Calculated properties

Q: What does DD-RSH-CAM give for zinc substituting for titanium in β-Al2TiO5 [#63] (1 out of 6) (remark: doubtful: a hybrid seldom loses a moment, so this one has probably kept a false state from its start)?
A: The theoretical widest DOS gap near the Fermi level EF is 3.161 eV, the M_tot per cell is 0.000 μB and the maximum local spin moment is 0.310 μB.

Q: What does r2SCAN+rVV10 give for a (1 0 0)-oriented monoclinic BiRh2AsTe2 surface [#4]?
A: The surface energy γ is 1.02 J/m2.

Task: estimate the r2SCAN meta-GGA result for tetragonal ordered CdS0.6Te0.4 [#119].
Answer: ΔEf -0.69 eV atom⁻¹

Task: estimate the PBEsol+DMFT result for FeSi-type RuSi (+1.5% (111) biaxial strain).
Answer: maximum long-time d-shell magnetic moment in the paramagnetic phase 0.046 μB and largest unscreened (instantaneous) d-shell local moment 1.425 μB

Q: What does r2SCAN meta-GGA give for monoclinic YScGe2O7 [#5] (remark: signs depend on the cell's orientation)?
A: The d34 coefficient is -52.0 pC/N and the d36 coefficient is 37.7 pC/N.

Q: What does r2SCAN+rVV10 give for trigonal HoErGeBr2 [#156]?
A: The ΔEf is -1.68 eV atom⁻¹.

Q: What does r2SCAN+U give for orthorhombic CdGaCrO4 [#74]?
A: The electron effective mass along the c axis is 0.32 m0, the conduction-band effective mass along b is 0.32 m0 and the conduction-band effective mass along a is 0.34 m0.

Q: What does a learned potential give for amorphous Ge25Si6Se69?
A: The ρ_mass is 3.729 g/cm^3, the number density (ρN) is 30.213 atoms/nm³ and the average number of nearest neighbors per atom is 2.623.